DFT results

Q: What does r²SCAN give for Cu₂MnAlSe₄ (space group I4̄)?
A: The magnetic moment per atom is 0.5 μ_B/atom.

Task: estimate the r²SCAN result for HfPdSi (space group P6̄2m).
Answer: product of resistivity and electron mean free path along the least favourable axis 60.9 ×10⁻¹⁶ Ω m²

Task: estimate the r²SCAN result for Co₂ZnSi (space group Fm3̄m).
Answer: absorption cross section per particle volume (C_abs/V) for a small sphere immersed in water, 400 to 700 nm 20 μm²/μm³ and absorption cross section per particle volume (C_abs/V) for a small sphere immersed in water, 700 to 1350 nm 6.6 μm²/μm³

Task: estimate the r²SCAN result for BaAu₁₀Sn (space group Pmmm).
Answer: ⟨V_Bader⟩(Ba) 24.7 Å³, ⟨V_Bader⟩(Au) 20.8 Å³ and ⟨V_Bader⟩(Sn) 24.8 Å³